First-principles data

DFT (r2SCAN) predicts that cubic VMo3 (space group Fm-3m, no. 225) has a dip position in the reflection spectrum of 400 nm and a reflectivity at the bottom of the spectral dip of 55 %.